We ran HSE06 on BaLuTe2Br (P4/mmm) and found that its cell volume V (Z = 1) is 185.2 Å³ and its volume per atom is 37.03 Å³.
When ZrNbC2 (P-6m2) is calculated with PBE, the conventional cell volume (4 atoms) is 50.21 Å³ and the volume per atom is 12.55 Å³.
When HfCoSi4 (Amm2) is calculated with PBEsol, the unit cell volume is 164.9 Å³, the number of atoms in the cell is 12 and the volume per atom is 13.74 Å³.
We ran MACE-MPA-0+D3(BJ) (machine-learned potential) on K2PdSSe (Cm) and found that its cell volume is 990.9 Å³ and its number of atoms in the cell is 40.
We ran HSE06+D3 on BiTeO4 (Cc) and found that its cell volume V (Z = 8) is 648.5 Å³ and its volume per atom is 13.51 Å³.
We ran HSE06 on Mg4SeTe3 (I-42m) and found that its unit cell volume is 506.5 Å³, its number of atoms in the cell is 16 and its volume per atom is 31.66 Å³.
We ran r2SCAN+rVV10 on SbAs (Fm-3m) and found that its cell volume is 193.0 Å³, its number of formula units Z is 4 and its volume per atom is 24.13 Å³.
When ZrSn2 (Fddd) is calculated with PBEsol, the unit-cell volume (24 atoms) is 531.6 Å³.
When MgCdSi2P4 (I-4) is calculated with r2SCANh, the conventional cell volume (16 atoms) is 335.2 Å³.
We ran PET-OMAD-S (machine-learned potential) on MoAlB MAB phase and found that its unit cell volume is 137.5 Å³, its number of atoms in the cell is 12 and its volume per atom is 11.46 Å³.
When Ag2Cd3HgAl2S8 (Pm) is calculated with HSE06, the cell volume is 378.9 Å³ and the number of formula units Z is 1.
We ran SevenNet-0 (machine-learned potential) on RuPt3Ni2 (C2/m) and found that its volume of the conventional unit cell is 165.9 Å³ and its number of formula units Z is 2.
We ran r2SCAN on Pt2CoAl3 (P4/mmm) and found that its conventional cell volume is 80.03 Å³, its number of formula units Z is 1 and its volume per atom is 13.34 Å³.
When Li2Mn3Te4 (C2/m) is calculated with r2SCAN+rVV10, the unit cell volume (Z = 4) is 974.5 Å³ and the volume per atom is 27.07 Å³.
We ran CHGNet 0.3.0 (machine-learned potential) on ZrTaMo4 (Cmmm) and found that its unit-cell volume is 205.3 Å³, its number of formula units Z is 2 and its volume per atom is 17.11 Å³.
We ran r2SCAN on MnNi4Be3 (P4/mmm) and found that its unit-cell volume (Z = 1) is 75.68 Å³.
When TiTaNi2Si2 (Amm2) is calculated with r2SCAN+rVV10, the cell volume (12 atoms) is 161.3 Å³ and the volume per atom is 13.44 Å³.
We ran LDA on WMo4Si3 (I4/mcm) and found that its volume of the unit cell (32 atoms) is 443.7 Å³.
When V3Co2 (C2/c) is calculated with r2SCAN, the unit cell volume is 238.4 Å³ and the number of formula units Z is 4.
We ran SevenNet-0 (machine-learned potential) on Y2LaScS6 (C2/m) and found that its volume of the unit cell (20 atoms) is 468.1 Å³.
We ran r2SCAN on Si2O3F2 (P321) and found that its unit cell volume (7 atoms) is 107.2 Å³ and its volume per atom is 15.31 Å³.
We ran PBEsol on ε-FeSi-type NiSi and found that its unit cell volume (8 atoms) is 89.20 Å³.
When Mg2Ag3Cd3 (P-6m2) is calculated with PET-OMAD-S (machine-learned potential), the unit-cell volume is 146.8 Å³ and the number of atoms in the cell is 8.
We ran SCAN+rVV10 on Y6Al2N (Fm-3m) and found that its volume of the conventional unit cell (Z = 4) is 877.1 Å³.